Computed values

BLYP gives Th3P4-type trizirconium tetranitride a volume of the unit cell of 330.7 Å³, a number of atoms in the cell of 28 and a volume per atom of 11.81 Å³.
r2SCAN+U gives BaFe2O4 (space group C2) a conventional cell volume of 223.0 Å³ and a number of atoms in the cell of 14.
GGA-PBEsol predicts that PbSnBeMgP4 (space group #39) has a unit-cell volume of 723.3 Å³ and a number of atoms in the cell of 32.
HSE gives Ni4Fe5Mn (space group #47) (remark: doubtful) a volume of the unit cell of 122.1 Å³ and a number of formula units Z of 1.
GGA-PBEsol predicts that Al2In4N3As3 (space group #25) has a conventional cell volume (Z = 1) of 229.4 Å³ and a volume per atom of 19.12 Å³.
PET-OMat-S (machine-learned potential) predicts that TcP3 (space group #62) has a volume of the unit cell of 247.6 Å³ and a number of atoms in the cell of 16.
PET-OMat-S (machine-learned potential) predicts that ReCaBa2O6 (space group #87) has a unit cell volume (20 atoms) of 303.7 Å³.
r²SCAN predicts that NbTi4N5 (space group #166) has a unit cell volume (hexagonal axes, 30 atoms) of 291.9 Å³.
PET-MAD-S 1.6 (machine-learned potential) gives Al4ISe2S (space group #8) a volume of the conventional unit cell (16 atoms) of 483.9 Å³ and a volume per atom of 30.24 Å³.
GGA-PBEsol predicts that tetragonal SRO327 (remark: doubtful: the run may have ended in a false, metastable or unconverged electronic or spin state) has a cell volume (Z = 2) of 309.1 Å³.
EAM (force field) gives Mo4TaTi (space group #65) a cell volume (12 atoms) of 194.1 Å³.
r²SCAN gives In3ZnPd3 (space group #166) a volume of the conventional unit cell (hexagonal axes) of 387.7 Å³ and a number of atoms in the cell of 21.